SrSc2F8 (C2/m), Zr on Sc's site | r2SCAN with HSE06 band edges (remark: further charges may be stable) | transition level above valence band (+1/0): 6.86 eV | transition level below conduction band (+1/0): 1.25 eV
SSr<sub>3</sub>Te<sub>2</sub> (I4/mmm, no. 139), hydrogen in an interstitial position (H<sub>i</sub>) | hybrid DFT (HSE06) | transition level above valence band (+1/-1): 1.47 eV | transition level below conduction band (+1/-1): 1.03 eV
CsH<sub>3</sub>Mg (R-3m, no. 166), interstitial hydrogen (H<sub>i</sub>) | r2SCAN with HSE06 band edges | transition level above valence band (+1/0): 2.62 eV | transition level below conduction band (+1/0): 1.06 eV
zinc-blende GeSi (F-43m, no. 216), germanium vacancy (VGe), ordered alloy structure | hybrid DFT (HSE06) (remark: v_Ge(+1) can rearrange into a lower defect; v_Ge(0) can rearrange into a lower defect; at or just beyond a band edge in HSE06) | transition level above valence band (+1/0): -0.07 eV | transition level below conduction band (+1/0): 1.17 eV